Computed values

1. cubic ordered Sc3Si0.5Ge0.5C in Fm-3m: GGA-PBEsol density of states within about 0.2 eV of the Fermi energy 0.458 states/eV per atom
2. trigonal GaK2O2F in P-3m1: r²SCAN calculated E_gap 3.94 eV
3. hexagonal PbLuH in P-6m2: r²SCAN Fermi-level DOS projected onto Lu 5d orbitals (per eV per Lu atom) 0.26, Fermi-level DOS projected onto Lu 4f orbitals (per eV per Lu atom) 0.001, Fermi-level DOS projected onto Pb 6s orbitals (per eV per Pb atom) 0.017, Fermi-level DOS projected onto Pb 6p orbitals (per eV per Pb atom) 0.30, Fermi-level DOS projected onto H 1s orbitals (per eV per H atom) 0.005
4. C12H8N4S4Zn in C2/c: HSE calculated E_gap 3.76 eV
5. σ-AlTa2 in P4_2/mnm, ε_[100] = +1%, uniaxial: PET-MAD-S 1.6 (machine-learned potential) strain energy per atom 1.345 meV atom⁻¹, uniaxial stress (tension positive) 2.538 GPa
6. Pd5Cu2In2 in P42/mnm: r²SCAN ρ_calc 10.78 g/cm^3, E_compound − E_competing phases 55 meV atom⁻¹, crystal binding energy relative to isolated atoms 4.05 eV per atom, density of states at the Fermi level 0.34 per eV per atom
7. W23Sn3Bi3 in P4mm: r2SCAN+rVV10 volume per atom 18.8 Å3/atom
8. orthorhombic FeMnAs in Cmc2_1: r²SCAN (remark: not an altermagnet, but too close in energy to one to be ranked) transport spin polarization for the optimal current direction 0.00 %, maximum altermagnetic spin splitting 0.00 eV, mean altermagnetic spin-splitting energy ⟨ΔE⟩ 0.000 eV
9. rhombohedral CoO in R-3m: r2SCAN+U conduction-band effective mass 1.70 m_0
10. orthorhombic MoNb6Ta in Cmmm: r²SCAN bulk modulus B 188 GPa
11. Cu2HfAl in P63/mmc: r²SCAN Fermi-level DOS projected onto Cu 3d orbitals (per eV per Cu atom) 0.088, Fermi-level DOS projected onto Hf 5d orbitals (per eV per Hf atom) 0.65, Fermi-level DOS projected onto Al 3p orbitals (per eV per Al atom) 0.29
12. rhombohedral Pt3SO5 in R3: r2SCAN+D3(BJ) heat of formation -0.52 eV per atom